Formula & Space group & Method & Remark & Result \\
\hline
Mn$_6$Ta$_3$ZrHf$_2$ & Cmmm, orthorhombic & DFT-PBEsol & doubtful: it relaxed to a cell whose proportions differ from the given one's by over 8%; another spin order may be lower & total magnetic moment per formula unit 1.09 μB \\
AuCu$_2$Sc$_8$ & C2/m, monoclinic & DFT-r2SCAN & - & magnetic moment per formula unit 0.00 μB \\